Our DFT code (r2SCAN) predicts that cubic GaN, doped with 10^15 cm⁻³ Mg, grown at 1020 °C with anion share 1 and 10^−2 bar of hydrogen, annealed at 975 °C (remark: hydrogen from H2 or its compound with the anion, whichever gives it the lower chemical potential) has a Fermi energy ε_F at a temperature of 300 K of 0.297 eV and an acceptor energy level of 0.127 eV.

VASP (PBEsol with hybrid band edges) predicts that lithium-doped ZnO with a dopant concentration of 10^15 cm⁻³, annealed at 750 °C after growth at 800 °C, an anion share of 1 and a hydrogen partial pressure of 10^−1 bar (remark: hydrogen from H2 or its compound with the anion, whichever gives it the lower chemical potential) has a Fermi energy ε_F at a temperature of 300 K of 0.481 eV, a log10 of the compensating charge concentration in cm⁻³ of 14.92, a log₁₀ solid solubility (cm⁻³) of 20.05 and a solute supersaturation Δμ of -1.02 eV.